DFT results

- cubic KAcFe2O6 (Fm-3m): r2SCAN+U unit cell volume 468.8 Å³, number of atoms in the cell 40
- tetragonal NaZnBi (P4/nmm): PBE unit cell volume (Z = 2) 161.1 Å³, volume per atom 26.85 Å³
- ZrCuAgSi2 (F222): PBEsol (remark: doubtful: it relaxed to a cell whose proportions differ from the given one's by over 8%) unit cell volume (20 atoms) 306.9 Å³, volume per atom 15.34 Å³
- monoclinic YGa2Al3N6 (Cm): PBE unit cell volume (Z = 2) 292.4 Å³
- orthorhombic Ti3Ir (Immm): r²SCAN unit cell volume 124.6 Å³, number of atoms in the cell 8
- orthorhombic Rb2TeO4 (Ama2): r²SCAN unit cell volume 620.2 Å³, number of atoms in the cell 28
- tetragonal CaLa14Y (P4/mmm): r²SCAN unit cell volume (16 atoms) 603.0 Å³
- trigonal In2AlPSb2 (P3m1): r²SCAN unit cell volume (6 atoms) 179.7 Å³
- Cd2ZnTe2Se (Cmc21): r2SCAN+rVV10 unit cell volume 722.9 Å³, number of atoms in the cell 24
- H-LaBO3: PBE unit cell volume (Z = 2) 131.3 Å³
- β-TeO3: SevenNet-0 (machine-learned potential) unit cell volume (hexagonal axes, 24 atoms) 290.3 Å³
- monoclinic NaLiSi2 (C2/c): r²SCAN unit cell volume 681.6 Å³, number of formula units Z 8